Simulation summary

Cu₄CsS₄I [Cmmm] by r2SCAN meta-GGA -> volume of the conventional unit cell 472.4 Å³, number of atoms in the cell 20
CoNi3Au2Sn8 [Pm] by PET-OMat-S (machine-learned potential) -> volume of the conventional unit cell (Z = 1) 282.8 Å³
Pd₂PtZr [P4/mmm] by HSEsol+SOC -> volume of the conventional unit cell 62.18 Å³, number of formula units Z 1
Sr3Bi2O6 [R3c] by r2SCANh -> volume of the conventional unit cell (hexagonal axes) 1182 Å³, number of formula units Z 6, volume per atom 17.91 Å³
AuNi₃N [Pmmm] by r2SCAN meta-GGA -> volume of the conventional unit cell 55.90 Å³, number of formula units Z 1, volume per atom 11.18 Å³
Pd₃TaSi₅ [Imm2] by DFT (PBEsol) -> volume of the conventional unit cell (18 atoms) 294.4 Å³, volume per atom 16.35 Å³
Bi₄O₄TeS [Cmmm] by r2SCAN meta-GGA -> volume of the conventional unit cell 382.9 Å³, number of formula units Z 2
Ba₈Ge₇O₂₄C [P1] by HSE06 hybrid DFT -> volume of the conventional unit cell 670.0 Å³, number of formula units Z 1
La4BiAs2Te [P-1] by DFT (PBEsol) -> volume of the conventional unit cell 498.5 Å³, number of formula units Z 2
Al₃Co₂ [P-3m1] by WC -> volume of the conventional unit cell 67.47 Å³, number of formula units Z 1
Co₂Ta₃Hf [Fmm2] by r2SCAN meta-GGA -> volume of the conventional unit cell 378.2 Å³, number of formula units Z 4, volume per atom 15.76 Å³
Cu₉Au₂Pt [P-3m1] by MACE-MPA-0 (machine-learned potential) -> volume of the conventional unit cell 160.8 Å³, number of formula units Z 1